formula; space group; method; result
MgAl₂C₂; P6₃/mmc, hexagonal; r²SCAN; "unit cell volume 116.4 Å³; number of formula units Z 2"
Au₆In₂Sn; C2/m, monoclinic; r²SCAN; "cell volume 358.8 Å³; number of formula units Z 2; volume per atom 19.93 Å³"
LaAcBeS₄; Imma, orthorhombic; r²SCAN; volume of the conventional unit cell (Z = 4) 730.5 Å³
SiO₂ (silica); C2/c, monoclinic; SevenNet-0 (machine-learned potential); unit cell volume (24 atoms) 378.1 Å³